Calculated properties

r2SCAN predicts that Al₂Au₂AgY (P-3m1, #164) has a volume per atom of 19.0 Å³ per atom.

r2SCAN+rVV10 gives amorphous Zr74Hf20Si6 oxide (remark: a learned potential made the glass) a c_v (harmonic, 500 K) of 0.485 kJ/(kg K) and a c_v (harmonic, 600 K) of 0.502 kJ/(kg K).

DD-r2SCANH with spin-orbit coupling gives Bi4Ta2O11 (P-1) a computed band gap E_g of 4.06 eV.

r2SCAN+U+rVV10 predicts that V₂Tl₃Cl₇ (Cmmm, #65) has a formation energy per atom of -1.38 eV/atom.

r2SCAN+rVV10 shifted to the HSE06 gap predicts that BiMgSe2I (C2/m) has a computed onset–gap separation (E_onset − E_gap) of 0.05 eV, a direct-transition absorption onset at α = 10 × 10⁴ cm⁻¹ of 2.85 eV, a 589 nm absorption coefficient due to k-conserving transitions of 0.00 per μm and an ideal solar cell efficiency for a 0.5 μm thick absorber with direct absorption only of 13.9 %.

r2SCAN gives the (010) surface of Bi₂Se₂Te (Immm, #71) (8.7 Å thick film) a surface electron affinity χ of 4.93 eV.

r2SCAN gives K₂MoO₉P₂ (C2/c, #15) (T = 300 K) a phonon thermal conductivity (κ_ph) of 0.80 W/mK, a phonon thermal conductivity of the isotopically pure crystal of 0.80 W/mK, a κ_lat (grain size 100 nm) of 0.75 W/mK, a thermal diffusivity α (lattice only) of 0.42 mm²/s, a heat capacity at constant volume (C_v) of 1.90 MJ/(m³ K) and a C_v-weighted anharmonic phonon linewidth as % of frequency of 4.4.

the Bethe-Salpeter equation (on r2SCAN's bands) gives TaBi₂YBa₄O₁₂ (P2/m, #10) (gap: G0W0) an E_b^BSE (lowest singlet exciton) of 0.450 eV, an energy of the first bright exciton relative to the lowest singlet of 0.000 meV, a splitting between the lowest singlet and the first non-dark singlet of 0.000 meV, a total oscillator strength per unit volume of the lowest-energy bright exciton of 1.46 per nm³, a f_osc (first bright exciton, optimal polarization) of 4.4 per nm³ and an energy of the lowest singlet exciton relative to the lowest triplet of 93.9 meV.

WC predicts that a neutral oxygen vacancy in VTa₂O₆ (P-31m, #162) (27-atom supercell) has a M_tot per cell of 9 μ_B and a largest single-site spin moment (m_max) of 2.438 μ_B.

r2SCAN+rVV10 predicts that C₁₂H₁₆B₂CaO₆ (P-1, #2) has a zz component of the Ca electric-field-gradient tensor in its principal axis system of -1.76 ×10²¹ V/m², a calcium electric field gradient (EFG) asymmetry parameter of 0.36, an abs(C_Q) for Ca of 1.73 MHz and a maximum calcium nuclear quadrupole resonance (NQR) frequency of 0.366 MHz.

r2SCAN+rVV10 predicts that USb₂O₆ (C2/m, #12) (T = 600 K) has an a-axis phonon thermal conductivity κ_ph of 2.2 W/mK, a phonon thermal conductivity along b of 4.8 W/mK and a lattice thermal conductivity κ_l in the c direction of 1.2 W/mK.

r2SCAN gives rock-salt LaS (Fm-3m) a D_calc of 5.560 g/cm^3, an average distance from each atom to its closest neighbor of 2.945 Å, a unit cell dimension a of 5.889 Å and a mean bond length between the La site and its 6 nearest neighbours of 2.945 Å. As measured, it has a density of 5.61 g/cm³ (cubic, 298 K) and a = 5.86 Å (NaCl type).

r2SCAN gives Rh₅Ca₂Ge₄ (Fmmm, #69) a zz component of the Ca electric-field-gradient tensor in its principal axis system of 1.47 ×10²¹ V/m², a calcium electric field gradient (EFG) asymmetry parameter of 0.77, an abs(C_Q) for Ca of 1.45 MHz, a maximum calcium nuclear quadrupole resonance (NQR) frequency of 0.291 MHz, a zz component of the Ge electric-field-gradient tensor in its principal axis system of -11.8 ×10²¹ V/m² and a germanium electric field gradient (EFG) asymmetry parameter of 0.76.

r2SCAN gives Y₂SO₆ (P2₁2₁2₁, #19) a compression modulus of 156 GPa.

r2SCAN predicts that ordered In₀.₅Ga₀.₅AlS₃ (C2/c, #15) has a mean Bader effective charge Q_B of In of 1.45 e, a mean Bader effective charge Q_B of Ga of 1.35 e, a mean Bader effective charge Q_B of Al of 2.35 e and a mean Bader effective charge Q_B of S of -1.25 e.

PET-OMat-S (machine-learned potential) gives wurtzite ZnO (P63mc) (+1.5% shear strain between [1-100] and [11-20]) a strain energy per atom of 0.371 meV per atom and a τ of 0.634 GPa.

r2SCAN predicts that Y on BeTe(110) has a γ_int of -1.33 J/m².

r2SCAN gives LiRhS2 (P-3m1) (at 300 K) a phonon thermal conductivity (κ_ph) of 10 W/mK, a phonon thermal conductivity of the isotopically pure crystal of 10 W/mK, a κ_lat (grain size 100 nm) of 7.6 W/mK, a thermal diffusivity α (lattice only) of 4.4 mm²/s, a heat capacity at constant volume (C_v) of 2.33 MJ/(m³ K) and a C_v-weighted anharmonic phonon linewidth as % of frequency of 2.3.

HSE06 predicts that InBr₂Cl (Cm, #8) has a computed smallest direct band-gap energy E_g,dir of 3.90 eV, a computed band-gap energy (incl. SOC) of 3.75 eV and a computed direct gap E_g,dir with spin-orbit coupling included of 3.75 eV.

r2SCAN predicts that OsCeSi₃ (I4mm, #107) (remark: metallic, and in good metals electrons carry most of the heat) has a B/G ratio of 1.72, a P-wave velocity V_P of 5.30 km s⁻¹, a shear-wave speed c_s of 3.03 km s⁻¹, a Debye velocity of 3.37 km s⁻¹, a Debye temperature θ_D of 385 K and a glass limit of κ_lat of 0.93 W/mK.

r2SCAN gives the (301) surface of Be₂GeSiBN₅ (C2, #5) a surface energy of 2.54 J/m².

r2SCAN predicts that Er2NiAs2 (P63/mmc) has a closest Ni–As contact distance of 2.34 Å and a closest Er–As contact distance of 2.86 Å.

r2SCAN predicts that Pd5ZnP (P4/mmm) has a mean Pd on-site force constant of 144 N/m, a mean Zn on-site force constant of 64 N/m and a mean P on-site force constant of 153 N/m.

r2SCAN+U predicts that MgInCrO4 (P4122) has a u_rms,∥c(O, 298 K) of 0.072 Å and a root-mean-square displacement of oxygen perpendicular to the c axis at 298 K of 0.071 Å.